Within DFT-r2SCAN, Ca2MnN3 [Cmce] is found to have a Weiss temperature of -130 K.
Within r2SCAN+U, K3Co2PaO6 [C2/m] is found to have a Weiss temperature of 24 K.
Within r2SCAN+U, Y2Co2O7 [R-3] (remark: Some of its fitted couplings may be false, so none of these values can be relied on) is found to have a Weiss temperature of -82 K.
LaFeRuGe2 [I-4m2] was studied in DFT-r2SCAN, where its Weiss temperature equals -651 K.
Mn3ICl7 [Cm] was studied in DFT-r2SCAN, where its Weiss temperature equals 44 K and its energy width of the spin-wave spectrum equals 36 meV.
Rb2GeVF6 [Fm-3m] was studied in r2SCAN+U, where its Weiss temperature equals 0.61 K.
SrNi3Ti4O12 [Im-3] was studied in r2SCAN+U, where its Weiss temperature equals 6.2 K.
Within r2SCAN+U, O′3-type Na3Co2SbO6 is found to have a Weiss temperature of 26 K. In experiments on Na3Co2SbO6 (C2/m), the Curie-Weiss temperature is -10 K (approximate, high-temperature Curie-Weiss fit, magnetic susceptibility).
Within DFT-r2SCAN, CoMnO3 [R-3] is found to have a Weiss temperature of -267 K.
Within DFT-r2SCAN, Sr3GdRhO6 [R-3c] is found to have a Weiss temperature of -0.31 K.
MnInCrO4 [Imma] was studied in r2SCAN+U, where its Weiss temperature equals -83 K.
SrAgCrSe3 [P2_1/m] was studied in DFT-r2SCAN, where its Weiss temperature equals 239 K.